{"compound": "Cr2Mn", "space_group": "I4/mmm", "method": "r2SCAN", "volume of the unit cell (Z = 2) [Å³]": 83.16}
{"compound": "ZrTiN2O", "space_group": "C2/m", "method": "r2SCANh", "volume of the unit cell [Å³]": 242.0, "number of atoms in the cell": 20, "volume per atom [Å³]": 12.10}
{"compound": "ordered Sn₁.₅Ge₀.₅C", "space_group": "P3m1", "method": "revPBE+D3(BJ)", "volume of the unit cell [Å³]": 237.3, "number of atoms in the cell": 12, "volume per atom [Å³]": 19.78}
{"compound": "Ni₂Au₃CuSn₆", "space_group": "P-31c", "method": "MACE-MPA-0 (machine-learned potential)", "volume of the unit cell [Å³]": 497.4, "number of formula units Z": 2}
{"compound": "SrMgAl₃", "space_group": "I-4m2", "method": "HISS", "volume of the unit cell (10 atoms) [Å³]": 234.9, "volume per atom [Å³]": 23.49}
{"compound": "CaCd4Se4Te", "space_group": "Cm", "method": "SevenNet-l3i5 (machine-learned potential)", "volume of the unit cell (Z = 2) [Å³]": 509.1, "volume per atom [Å³]": 25.46}
{"compound": "Ti₃GeC", "space_group": "Cmcm", "method": "r2SCAN+SOC", "volume of the unit cell [Å³]": 277.0, "number of formula units Z": 4, "volume per atom [Å³]": 13.85}
{"compound": "Ge2Mo2N5", "space_group": "P63/mmc", "method": "r2SCAN", "volume of the unit cell (Z = 2) [Å³]": 201.4}
{"compound": "Sr₃SSe₂", "space_group": "Immm", "method": "r2SCAN+D3(BJ)+SOC", "volume of the unit cell (Z = 2) [Å³]": 350.9, "volume per atom [Å³]": 29.24}
{"compound": "NbMnB2", "space_group": "Amm2", "method": "PET-OMat-S (machine-learned potential)", "volume of the unit cell (Z = 2) [Å³]": 81.04, "volume per atom [Å³]": 10.13}
{"compound": "MgBe₃Te₄", "space_group": "I-42m", "method": "r2SCAN+rVV10", "volume of the unit cell (16 atoms) [Å³]": 398.9, "volume per atom [Å³]": 24.93}
{"compound": "TmBO3", "space_group": "R-3c", "method": "HSE06", "volume of the unit cell (hexagonal axes) [Å³]": 340.8, "number of formula units Z": 6, "volume per atom [Å³]": 11.36}
{"compound": "PtAgRhAl", "space_group": "Pmmm", "method": "AM05", "volume of the unit cell (4 atoms) [Å³]": 58.07}
{"compound": "Ca₄AsSe₂Cl", "space_group": "I4/mmm", "method": "PET-OMAD-S (machine-learned potential)", "volume of the unit cell [Å³]": 403.1, "number of atoms in the cell": 16}
{"compound": "IrAgCu₂", "space_group": "Pmm2", "method": "LDA", "volume of the unit cell [Å³]": 52.93, "number of atoms in the cell": 4}
{"compound": "TaNb₃As₂P₂", "space_group": "Cm", "method": "PBEsol", "volume of the unit cell [Å³]": 261.3, "number of atoms in the cell": 16}
{"compound": "ScAl₂In₃Se₆", "space_group": "Cm", "method": "MACE-MPA-0 (machine-learned potential)", "volume of the unit cell (Z = 2) [Å³]": 595.8}
{"compound": "In₅Al₂P₅As₂", "space_group": "Imm2", "method": "SevenNet-0+D3(BJ) (machine-learned potential)", "volume of the unit cell [Å³]": 688.4, "number of atoms in the cell": 28}
{"compound": "Ti2Pt2InSb", "space_group": "I-42d", "method": "MS0", "volume of the unit cell [Å³]": 468.5, "number of atoms in the cell": 24, "volume per atom [Å³]": 19.52}
{"compound": "CaRh₃Ge₂", "space_group": "P6/mmm", "method": "PET-MAD-S 1.6 (machine-learned potential)", "volume of the unit cell (Z = 1) [Å³]": 102.8}
{"compound": "TaMoRuPt", "space_group": "Pmmm", "method": "PET-OMAD-S (machine-learned potential)", "volume of the unit cell (Z = 1) [Å³]": 60.26}
{"compound": "Cu₂Ag₂SnP₁₀", "space_group": "Cm", "method": "HSE06", "volume of the unit cell (Z = 2) [Å³]": 572.4}
{"compound": "NaAuClBr", "space_group": "R3m", "method": "PBE", "volume of the unit cell (hexagonal axes) [Å³]": 365.3, "number of formula units Z": 3}
{"compound": "Fe₃Pt₂Ni₅", "space_group": "P4/mmm", "method": "PBEsol", "volume of the unit cell (Z = 1) [Å³]": 117.5}